Calculated properties

DFT (PBE) gives VCrCl6 (No. 146) (remark: another spin order may be lower) a magnetic moment per formula unit of 5.00 μB. r2SCAN+SOC predicts that SmTlTe2 (No. 166) (remark: other calculations of this phase find no net moment) has a magnetic moment per formula unit of 5.26 μB. HSE06 hybrid DFT gives PmAg3Te3 (No. 148) (remark: 4f moments left out) a magnetic moment per formula unit of 0.00 μB. DFT (PBEsol) gives Mn5Co6Ge (No. 71) a magnetic moment per formula unit of 20.94 μB. r2SCAN+rVV10 gives Ca2MgBr6 (P-31m) a magnetic moment per formula unit of 0.00 μB. r2SCAN+U gives Sr2MnInO5 (Ima2) a magnetic moment per formula unit of 0.00 μB. r2SCAN meta-GGA predicts that Sc4Mn4PbSi3 (No. 107) (remark: another spin order may be lower) has a magnetic moment per formula unit of 14.58 μB. DFT (PBE) gives Sc11Fe3Ir (No. 225) a magnetic moment per formula unit of 0.00 μB. HSE06 hybrid DFT predicts that In2GaS3 (No. 8) has a magnetic moment per formula unit of 0.00 μB. DFT (PBEsol) predicts that stannite copper cobalt germanium sulfide (remark: not the ground state) has a magnetic moment per formula unit of 2.68 μB. r2SCAN meta-GGA predicts that 3R-boron nitride has a magnetic moment per formula unit of 0.00 μB. r2SCAN+U+rVV10 gives NiZrBr6 (No. 162) a magnetic moment per formula unit of 0.00 μB.